Simulation summary

R-3m SnSb2Te4(0001) on P63mc AlN(11-20); r²SCAN+rVV10 with HSE06 band edges; valence offset (film less substrate): 1.65 eV; conduction offset (film less substrate): -3.78 eV
AgInS₂(101) (I4̄2d) on a CuInSe₂(101) (I4̄2d) substrate; r²SCAN+rVV10 with HSE06 band edges (remark: not checked against measurements); valence offset (film less substrate): -0.62 eV; conduction offset (film less substrate): 0.09 eV
CdS(111)A (F4̄3m) on an InSe(0001) (P6₃/mmc) substrate; r²SCAN+rVV10 with HSE06 band edges; valence offset (film less substrate): 0.313 eV; conduction offset (film less substrate): 1.30 eV
HfZrO₄(101) (P1̄) [baddeleyite (-101)] on an AlF₃(112̄0) (R3̄c) substrate; r²SCAN+rVV10 with HSE06 band edges; valence offset (film less substrate): 4.38 eV; conduction offset (film less substrate): -0.996 eV
BiTaO₄(010) (Pnna) on an InGaN₂(010) (Pmc2₁) [wurtzite (10-10)] substrate; r²SCAN+rVV10 with HSE06 band edges; valence offset (film less substrate): -1.27 eV; conduction offset (film less substrate): 1.35 eV
BaSe(100) (Fm3̄m) on a HfO₂(001) (Pbca) substrate; r²SCAN+rVV10 with HSE06 band edges; valence offset (film less substrate): 2.57 eV; conduction offset (film less substrate): -0.77 eV
CdZnTe₂(001) (P4̄m2) [zincblende (100)] on a CdSnAs₂(100) (I4̄2d) substrate, fit 3; r²SCAN+rVV10 with HSE06 band edges (remark: not checked against measurements); valence offset (film less substrate): 0.01 eV; conduction offset (film less substrate): 1.35 eV
Na₃As(101̄0) (P6₃/mmc) on a HfO₂(110) (Fm3̄m) substrate; r²SCAN+rVV10 with HSE06 band edges; valence offset (film less substrate): 3.04 eV; conduction offset (film less substrate): -1.68 eV
P42/nmc HfO2(001) on P21/m Zn3Mo2O9(10-2); r²SCAN+rVV10 with HSE06 band edges; valence offset (film less substrate): -0.59 eV; conduction offset (film less substrate): 1.31 eV
Ca₃Ti₂O₇(100) (Cmc2₁) on a Rb₂Se(110) (Fm3̄m) substrate, fit 2; r²SCAN+rVV10 with HSE06 band edges; valence offset (film less substrate): -1.02 eV; conduction offset (film less substrate): 0.377 eV
F-43m ZnS(110) on Cmcm BaPdS2(110); r²SCAN+rVV10 with HSE06 band edges; valence offset (film less substrate): -0.99 eV; conduction offset (film less substrate): 1.21 eV
Pm-3m CsPbF3(100) on I4/mmm Ca4Sb2O(001); r²SCAN+rVV10 with HSE06 band edges; valence offset (film less substrate): -2.68 eV
SiO₂(011̄1) (P3₂21) on a MnF₂(100) (P4₂/mnm) substrate; r²SCAN+rVV10 with HSE06 band edges; valence offset (film less substrate): -2.27 eV; conduction offset (film less substrate): 0.781 eV
CdS(110) (F4̄3m) on an InGaP₂(100) (P4̄m2) [zincblende (110)] substrate; r²SCAN+rVV10 with HSE06 band edges; valence offset (film less substrate): -1.02 eV; conduction offset (film less substrate): -0.694 eV
GeO₂(100) (P4₂/mnm) on a TiO₂(110) (P4₂/mnm) substrate, fit 3; r²SCAN+rVV10 with HSE06 band edges; valence offset (film less substrate): -0.686 eV; conduction offset (film less substrate): -0.311 eV
F-43m BeSe(110) on Fddd RuAl2(111); r²SCAN+rVV10 with HSE06 band edges; valence offset (film less substrate): -1.88 eV; conduction offset (film less substrate): 0.86 eV
Lu₂WO₆(001) (P2/c) on a SrBi₂O₄(100) (C2/m) substrate; r²SCAN+rVV10 with HSE06 band edges; valence offset (film less substrate): -1.40 eV; conduction offset (film less substrate): -0.189 eV
AlP(110) (F4̄3m) on a Ta₂O₅(100) (C2/c) substrate; r²SCAN+rVV10 with HSE06 band edges; valence offset (film less substrate): 2.30 eV; conduction offset (film less substrate): -0.124 eV
FeAs₂(010) (Pnnm) on a Si₃N₄(101̄0) (P6₃/m) substrate; r²SCAN+rVV10 with HSE06 band edges; valence offset (film less substrate): 0.70 eV; conduction offset (film less substrate): -3.76 eV
P63/mmc InSe(0001) on F-43m AlP(110), fit 2; r²SCAN+rVV10 with HSE06 band edges; valence offset (film less substrate): 0.559 eV; conduction offset (film less substrate): -0.585 eV
F-43m CdS(110) on I4/mmm Bi2O2Te(103); r²SCAN+rVV10 with HSE06 band edges; valence offset (film less substrate): -1.10 eV; conduction offset (film less substrate): 0.808 eV
SiO₂(101) (P4₁2₁2) on a BiI₃(011̄2) (R3̄) substrate; r²SCAN+rVV10 with HSE06 band edges; valence offset (film less substrate): -2.50 eV
InSb(100) (F4̄3m) on a La₂O₃(0001) (P3̄m1) substrate; r²SCAN+rVV10 with HSE06 band edges; valence offset (film less substrate): 2.78 eV
CdSe(0001)A (P6₃mc) on an Al₂O₃(0001) (R3̄c) substrate, fit 2; r²SCAN+rVV10 with HSE06 band edges; valence offset (film less substrate): 3.01 eV; conduction offset (film less substrate): -3.73 eV